DFT results

r2SCAN run on Rh₃ZnAl₂ (P3̄m1, #164) finished: density = 8.98 g/cm³, energy above competing phases = -2 meV/atom, cohesive energy = 5.14 eV/atom, states at Fermi level = 0.20 per eV per atom
r2SCAN run on damiaoite (PtIn₂) finished: density = 10.74 g/cm³, energy above competing phases = -50 meV/atom, cohesive energy = 4.10 eV/atom, states at Fermi level = 0.37 per eV per atom [experiment: density = 10.94 g/cm³ (damiaoite, given as specific gravity)]
r2SCAN run on TaV₄Mn (F4̄3m, #216) finished: density = 8.44 g/cm³, energy above competing phases = 197 meV/atom, cohesive energy = 4.92 eV/atom, states at Fermi level = 0.58 per eV per atom
r²SCAN+rVV10 run on melt-quenched amorphous Ta₂O₅-SiO₂-TeO₂ (43.9 mol% Ta₂O₅ and 11.5 mol% SiO₂, balance TeO₂) (remark: a learned potential made the glass) finished: density = 6.425 g/cm³, Young's modulus = 73.770 GPa, mean coordination of the cations = 5.062, mean bond length = 1.936 Å, formation energy = -2.472 eV/atom
r²SCAN+rVV10 run on MgSn₅N₄ (P3̄m1, #164) finished: density = 6.97 g/cm³, energy above competing phases = 85 meV/atom, cohesive energy = 3.98 eV/atom, states at Fermi level = 0.24 per eV per atom
r2SCAN run on strontium dioxide (SrO₂) (Immm, #71) (remark: elastically unstable) finished: density = 4.35 g/cm³ [experiment: SrO2 (tetragonal, I4/mmm): density = 4.78 g/cm³ (298 K)]
r2SCAN run on TiMo₂Fe (F4̄3m, #216) finished: density = 8.44 g/cm³, energy above competing phases = 155 meV/atom, cohesive energy = 5.16 eV/atom, states at Fermi level = 0.61 per eV per atom
HSE06+D3 run on LaBP₂ (I4̄2d, #122) finished: density = 5.13 g/cm³, energy above competing phases = 372 meV/atom
r2SCAN run on FeRhO₄ (Cmmm, #65) finished: density = 6.22 g/cm³, cohesive energy = 4.71 eV/atom
PBEsol run on TaCo₂ (Fd3̄m, #227), spins alternating (001) planes finished: density = 13.59 g/cm³, mean distance to the nearest neighbour = 2.481 Å [experiment: TaCo2 (α, MgZn2 type, P63/mmc): density = 12.73 g/cm³ (X-ray density, X-ray diffraction)]
r2SCAN run on Sc₄NiPt₃Sb₄ (P4̄3m, #215) finished: density = 8.724 g/cm³, mean distance to the nearest neighbour = 2.689 Å, lattice constant a = 6.295 Å, mean distance from Pt to its 8 nearest neighbours = 2.743 Å, mean distance from Ni to its 8 nearest neighbours = 2.675 Å
r2SCAN run on Ca₂Pd₂Cu (Immm, #71) finished: density = 5.77 g/cm³, energy above competing phases = -11 meV/atom, cohesive energy = 3.83 eV/atom, states at Fermi level = 0.31 per eV per atom
r2SCAN run on RbPtAg (Pc, #7) finished: density = 8.28 g/cm³, cohesive energy = 3.19 eV/atom, states at Fermi level = 0.17 per eV per atom
rev-vdW-DF2 run on alpha-tin(II) selenide (Pnma, #62) finished: density = 6.02 g/cm³, energy above competing phases = -93 meV/atom [experiment: density = 6.18 g/cm³ (orthorhombic)]
r²SCAN+rVV10 run on ZnN₄H₈Cl₂ (C2/m, #12) finished: density = 2.42 g/cm³, energy above competing phases = 150 meV/atom, cohesive energy = 3.30 eV/atom
r2SCAN run on NaNi₄P₂ (P4₂/mnm, #136) finished: density = 6.19 g/cm³, energy above competing phases = 6 meV/atom, cohesive energy = 4.27 eV/atom, states at Fermi level = 0.59 per eV per atom
r²SCAN+rVV10 run on melt-quenched amorphous SiO₂-CaO-Al₂O₃ (30.5 mol% CaO and 13 mol% Al₂O₃, balance SiO₂) (remark: a learned potential made the glass) finished: density = 2.65 g/cm³
r2SCAN run on Mo₃Si₄Ge₂ (C2, #5) finished: density = 7.258 g/cm³, mean distance to the nearest neighbour = 2.569 Å, lattice constant a = 4.650 Å, lattice constant b = 8.077 Å, lattice constant c = 6.645 Å, β of the conventional cell = 90.24 °
r2SCAN run on BiCrTeO₆ (P3̄1c, #163) finished: density = 6.96 g/cm³, energy above competing phases = -17 meV/atom, cohesive energy = 4.38 eV/atom
r2SCAN run on Pb4Hf3TiO12 (R3) finished: density = 9.65 g/cm³, cohesive energy = 6.15 eV/atom
r2SCAN run on MgAuF₄ (P2₁/c, #14) finished: density = 6.645 g/cm³, mean distance to the nearest neighbour = 2.029 Å, lattice constant a = 5.533 Å, lattice constant b = 4.968 Å, lattice constant c = 5.534 Å, β of the conventional cell = 102.4 °
r2SCAN run on ScMo₂₆ (Im3̄m, #229) finished: density = 9.91 g/cm³, energy above competing phases = -4 meV/atom, cohesive energy = 5.58 eV/atom, states at Fermi level = 0.46 per eV per atom
r²SCAN+U run on CaLaMnTiO₆ (Pc, #7) finished: density = 5.35 g/cm³
r²SCAN+U run on vanadium(III) oxyfluoride (VOF) (Pmn2₁, #31) finished: density = 4.33 g/cm³, energy above competing phases = 8 meV/atom [experiment: VOF (rutile, P42/mnm): density = 4.46 g/cm³ (directly observed density)]
r2SCAN run on Na₅PI₂ (R3̄m, #166) finished: density = 2.61 g/cm³, energy above competing phases = 36 meV/atom, cohesive energy = 2.35 eV/atom
r2SCAN run on gallium orthoniobate (GaNbO₄) (P2/c, #13) finished: density = 5.91 g/cm³, energy above competing phases = -11 meV/atom, cohesive energy = 6.00 eV/atom
r2SCAN run on KMgAs (P4/nmm, #129) finished: density = 2.86 g/cm³, energy above competing phases = -123 meV/atom, cohesive energy = 2.66 eV/atom
r2SCAN run on BaPtSn₂ (Cmcm, #63) finished: density = 8.57 g/cm³, energy above competing phases = 0 meV/atom, cohesive energy = 4.35 eV/atom, states at Fermi level = 0.37 per eV per atom
r²SCAN+rVV10 run on melt-quenched amorphous HfO₂-BaO-Al₂O₃-Ta₂O₅ (33.3 mol% BaO, 10.9 mol% Al₂O₃ and 4 mol% Ta₂O₅, balance HfO₂) (remark: a learned potential made the glass) finished: density = 6.953 g/cm³, Young's modulus = 92.823 GPa, mean coordination of the cations = 6.149, mean bond length = 2.302 Å, formation energy = -3.485 eV/atom
r2SCAN run on Sr3BO5 (I4/mcm) finished: density = 4.96 g/cm³
r2SCAN run on UPdGe (Pnma) finished: density = 11.46 g/cm³, energy above competing phases = -122 meV/atom, cohesive energy = 5.14 eV/atom, states at Fermi level = 0.63 per eV per atom
r²SCAN+rVV10 run on CuPdTe₃ (C2/m, #12) finished: density = 7.60 g/cm³, energy above competing phases = 112 meV/atom, cohesive energy = 3.34 eV/atom, states at Fermi level = 0.43 per eV per atom